First-principles data

* RbAuSnTe3 (P4cc): r²SCAN+rVV10 theoretical density 6.09 g cm⁻³, signed distance to the hull of all other phases (positive above) -4 meV per atom, cohesive energy (E_coh) 3.10 eV atom⁻¹
* NaRhS2 (P-3m1): r²SCAN+rVV10 theoretical density 4.51 g cm⁻³, signed distance to the hull of all other phases (positive above) -64 meV per atom, cohesive energy (E_coh) 4.21 eV atom⁻¹
* LiAl7Si2N10 (Pca2_1): r2SCAN theoretical density 3.20 g cm⁻³, signed distance to the hull of all other phases (positive above) 14 meV per atom, cohesive energy (E_coh) 5.72 eV atom⁻¹
* Y2CS (R-3m): r2SCAN theoretical density 4.83 g cm⁻³, signed distance to the hull of all other phases (positive above) -44 meV per atom, cohesive energy (E_coh) 6.24 eV atom⁻¹
* lithium thiophosphate (Pmn2_1): r2SCAN theoretical density 1.90 g cm⁻³, signed distance to the hull of all other phases (positive above) -27 meV per atom, cohesive energy (E_coh) 3.57 eV atom⁻¹
* BaGa2Ge2 (I4/mmm): r²SCAN+rVV10 theoretical density 6.04 g cm⁻³, cohesive energy (E_coh) 3.69 eV atom⁻¹, DOS at the Fermi level 0.336 per eV per atom
* Th5Si3 (P6_3/mcm): r2SCAN theoretical density 9.52 g cm⁻³, signed distance to the hull of all other phases (positive above) 85 meV per atom, cohesive energy (E_coh) 6.02 eV atom⁻¹, DOS at the Fermi level 0.58 per eV per atom
* CsCl-type TiFe: PBEsol theoretical density 6.969 g cm⁻³, nearest-neighbor distance averaged over all atoms 2.523 Å, cell parameter a 2.913 Å, Fe-site bond length averaged over the 8 nearest neighbours 2.523 Å; vs observed: density = 6.5 g/cm³ (CsCl type), a = 2.975 Å (CsCl type)
* YRh2B2 (I4/mmm): PBE theoretical density 7.62 g cm⁻³, signed distance to the hull of all other phases (positive above) 44 meV per atom, cohesive energy (E_coh) 6.30 eV atom⁻¹, DOS at the Fermi level 0.27 per eV per atom
* MgGe2As2S2 (R-3m): r²SCAN+rVV10 theoretical density 4.06 g cm⁻³, signed distance to the hull of all other phases (positive above) 18 meV per atom, cohesive energy (E_coh) 3.77 eV atom⁻¹
* FeIrS4 (P2_1/c): r2SCAN theoretical density 7.30 g cm⁻³, signed distance to the hull of all other phases (positive above) 82 meV per atom, cohesive energy (E_coh) 4.37 eV atom⁻¹, DOS at the Fermi level 0.53 per eV per atom
* Sr3IrI3 (I4_132): r²SCAN+rVV10 theoretical density 5.40 g cm⁻³, signed distance to the hull of all other phases (positive above) 80 meV per atom, cohesive energy (E_coh) 3.82 eV atom⁻¹